Computed values

amorphous Ge38Sb19Se43 / r2SCAN+rVV10 (remark: a learned potential made the glass) / electronic dielectric constant 13.5 / static dielectric constant 22.7
Ba$_3$AlSb$_3$ [Cmce, #64] / r2SCAN + SOC (remark: The undoped crystal's own electrons and holes change the coefficient by 10 μV/K or more up to 10¹⁸ per cm³ at 600 K and up to 10¹⁹ at 900 K, and the second set's often at heavier doping and lower temperature too. Those values hang on the gap, and on giving electrons and holes the same relaxation time. r2SCAN usually makes a gap too narrow. HSE06 gives these bands a gap of 0.80 eV) / undoped Seebeck coefficient with scattering by density of states (600 K) -307 μV/K / undoped Seebeck coefficient with scattering by density of states (900 K) -244 μV/K
Ni$_5$RhZn$_4$ [P4/mmm, #123] / DFT-r2SCAN / width of hyperbolic range 0.00 eV / mean interband ε2 from 800 to 2500 nm 41
Rb$_2$PuO$_3$ [C2/m, #12] / DFT-r2SCAN / electron density of states mass 12 m_e / effective density of conduction states at 300 K 1e+21 per cm³ / distance to the next conduction band of its spin 0.13 eV / distance to the conduction bottom of the other spin 1.12 eV / hole mass 10 m_e / hole density of states mass 8.4 m_e
LaNiRhGa$_2$ [P4/nmm, #129] / DFT-r2SCAN / mean Bader charge (La) 1.56 e / mean Bader charge (Ni) -0.72 e / mean Bader charge (Rh) -0.83 e / mean Bader charge (Ga) 0.00 e
LiSi$_2$N$_3$ [Cmc2$_1$, #36], Si$_{N}$, site 4a at 0 0.23 0.57 / r2SCAN with HSE06 band edges (remark: further charges may be stable) / zero phonon line (hole capture at charge -1) 3.51 eV / relaxation energy (hole capture at charge -1) 0.62 eV / mean phonon energy (hole capture at charge -1) 88 meV / lower bound on the Huang Rhys factor (hole capture at charge -1) 7.0 / classical barrier to nonradiative capture (hole capture at charge -1) 3.37 eV / emission peak if radiative (hole capture at charge -1) 2.89 eV
RuSbAs [Pmn21], at 300 K / DFT-r2SCAN / lattice thermal conductivity 24 W/(m K) / isotopically pure lattice thermal conductivity 25 W/(m K) / lattice thermal conductivity in 100 nm grains 14 W/(m K) / lattice thermal diffusivity 12 mm²/s / isochoric heat capacity 2.02 MJ/(m³ K) / heat capacity weighted anharmonic linewidth percent of frequency 0.28
Ca$_2$Pt [Fm$\bar{3}$m, #225] / DFT-r2SCAN / permittivity at 633 nm (ε1) -10 / permittivity at 633 nm (ε2) 17
SrC$_{18}$ [P$\bar{6}$2m, #189] / r2SCAN+rVV10 / wavelength (dip in reflectance) 460 nm / reflectance (dip in reflectance) 14 %
Ca2PbO4 [Pbam] / r2SCAN + SOC / valence spin splitting 0.00 meV / valence spin splitting coefficient α 0.00 eV Å / conduction spin splitting 0.00 meV / conduction spin splitting coefficient α 0.00 eV Å
Sr4GaSn [C2/c] / DFT-r2SCAN / mean Bader basin volume (Sr) 27.4 Å³ / mean Bader basin volume (Ga) 56.8 Å³ / mean Bader basin volume (Sn) 76.7 Å³
CaYbSbI [R3m, #160] / DFT-HSE06 / calculated band gap 1.30 eV
RbZn4(BO3)3 [P2/c], Si on B's site, site 4g at 0.19 0.15 0.95 / r2SCAN with HSE06 band edges (remark: further charges may be stable) / transition level above valence band (+1/-1) 3.46 eV / transition level below conduction band (+1/-1) 1.31 eV
ZrAuAgZn [Imm2, #44] / DFT-PBEsol / volume 17.2 Å³/atom
Nb$_2$Ru$_5$Ge [Pbam, #55] / DFT-r2SCAN / mean Bader basin volume (Nb) 12.0 Å³ / mean Bader basin volume (Ru) 15.8 Å³ / mean Bader basin volume (Ge) 13.3 Å³
glassy Na$_{22.22}$Si$_{22.22}$O$_{55.56}$ (at.%), Cr$_{Si}$ / DFT-HSE06 (remark: this method failed its lab check; a learned potential made the glass; HSE06 spreads holes too much in silica; the carrier often lies away from the defect) / standard deviation over sites of the transition level above valence band (+2/+1) 0.28 eV
K2NiF4-type Ca2GeO4 [I4/mmm], (001) surface / DFT-r2SCAN / surface energy 0.99 J/m2
La3Pt2P4 [C2/m] / DFT-r2SCAN / absorption of a small sphere in water (400 to 700 nm) 14 μm²/μm³ / absorption of a small sphere in water (700 to 1350 nm) 6.8 μm²/μm³
ordered Hf$_{0.5}$Zr$_{0.5}$O$_2$ [Pc, #7], Al$_{Zr}$–Sc$_{Hf}$ complex, an ordered alloy / DFT-HSE06 (remark: Al_Zr–Sc_Hf(+2) can rearrange into a lower defect; the host may rearrange around Al_Zr–Sc_Hf(+2); Al_Zr–Sc_Hf can rearrange into a lower defect; the host may rearrange around Al_Zr(+1); the host may rearrange around Sc_Hf(+1)) / binding energy (positive if they attract) (Fermi level at the host's own trapped hole's level) 1.06 eV
cubic AlP (110) with a cubic TiIr$_3$ (110) overlayer / r2SCAN+rVV10 (remark: this method failed a lab check: work of separation) / work of separation 3.85 J/m²
P21212 Pd7Se4(010) on P41212 TeO2(100) / r2SCAN+rVV10 / shortest distance across 2.16 Å
KSr$_2$LaFe$_2$Os$_2$O$_{12}$ [P4/mmm, #123] / r2SCAN+U / net magnetic moment 0.00 μB/atom
SrZr$_6$O$_2$F$_{22}$ [P6$_3$mc, #186], F$_{O}$, site 2b at 1/3 2/3 0.35, in the growth that favours it most / r2SCAN with HSE06 band edges (remark: further charges may be stable; The perfect crystal gains by a distortion that a defect or a carrier set off in another calculation, so it is probably unstable at 0 K, and these numbers are for the undistorted form) / formation energy with Fermi level at valence band top (charge +1) -5.64 eV
WO$_3$ [P6$_3$cm, #185] / DFT-r2SCAN / powder d 12.6 pm/V / largest d with pump and harmonic polarised alike 28.0 pm/V / Miller ratio 0.242 pm/V